First-principles data

When Eu on Li's site in (H3O)LiSO4 in Pna21 is calculated with hybrid DFT (HSE06) (remark: further charges may be stable), the transition level above valence band (+2/+1) is 2.38 eV, the transition level below conduction band (+2/+1) is 5.32 eV, the transition level above valence band (+1/0) is 7.19 eV and the transition level below conduction band (+1/0) is 0.50 eV.
We ran r2SCAN with HSE06 band edges on a Li substitutional on Ca in AlCa3P3 in Pnma, no. 62 (site 4c at 0.27 0.25 0.29) and found that its transition level above valence band (0/-1) is 0.36 eV and its transition level below conduction band (0/-1) is 1.20 eV.
When a F substitutional on S in Ag2LiPS4 in I-42m, no. 121 is calculated with r2SCAN with HSE06 band edges, the transition level above valence band (+1/-1) is 1.26 eV and the transition level below conduction band (+1/-1) is 1.50 eV.
We ran DD-RSH-CAM on a Li substitutional on Mg in normal spinel Al2MgO4 (remark: further charges may be stable) and found that its transition level above valence band (0/-1) is 2.65 eV and its transition level below conduction band (0/-1) is 6.65 eV.